Calculated properties

Compound	Symmetry	Case	Theory	Remark	Result
Ag(001)/Ti-ended tetragonal perovskite-type PbTiO3(100) stack	-	-	r2SCAN+rVV10 with HSE06 band edges	-	electron barrier 0.736 eV
tetragonal LiCu3	I4/mmm	(101) face	r2SCAN	-	surface energy 1.3 J/m²
monoclinic CuAgBiF8	Cm	-1.5% uniaxial strain along [100]	r2SCAN	-	volume 14 Å³ per atom
orthorhombic Ag3AsS4	Pmn21	F dopant on a S site, site 2a at 0 0.1 0.61, in the growth that favours it most	r2SCAN with HSE06 band edges	further charges may be stable	formation energy with Fermi level at valence band top (charge +1) 0.22 eV; formation energy with Fermi level at valence band top (charge -1) 1.88 eV